monoclinic CuGa2Al (#11) | r2SCAN | permittivity at 633 nm (ε1) -19 | permittivity at 633 nm (ε2) 48
NiGaSi (F-43m) | r2SCAN | permittivity at 633 nm (ε1) 0.80 | permittivity at 633 nm (ε2) 6.1
Zr3TiAl8 (R3m) | r2SCAN | permittivity at 633 nm (ε1) 2.4 | permittivity at 633 nm (ε2) 27
Ba2AgAu3Sb4 (P-4m2) | r2SCAN+rVV10 | permittivity at 633 nm (ε1) 7.2 | permittivity at 633 nm (ε2) 15
rhombohedral SrNi2IrGa4 (#166) | r2SCAN | permittivity at 633 nm (ε1) -3.8 | permittivity at 633 nm (ε2) 15
Nb2ZnAl3 (P63/mmc) | r2SCAN | permittivity at 633 nm (ε1) 2.9 | permittivity at 633 nm (ε2) 23
monoclinic NiCuZn4 (#12) | r2SCAN | permittivity at 633 nm (ε1) -5.4 | permittivity at 633 nm (ε2) 11
orthorhombic Ta3InC (#63) | r2SCAN | permittivity at 633 nm (ε1) 3.3 | permittivity at 633 nm (ε2) 22
tetragonal Sc5Mg2RuRh2 (#127) | r2SCAN | permittivity at 633 nm (ε1) -5.2 | permittivity at 633 nm (ε2) 17
MgTi2Ir2CuAl2 (P-4m2) | r2SCAN | permittivity at 633 nm (ε1) 18 | permittivity at 633 nm (ε2) 26
tetragonal YFe2Si2B (#123) | r2SCAN | permittivity at 633 nm (ε1) 2.7 | permittivity at 633 nm (ε2) 17
triclinic IrSi4P4 (#1) | r2SCAN | permittivity at 633 nm (ε1) 7.5 | permittivity at 633 nm (ε2) 2.1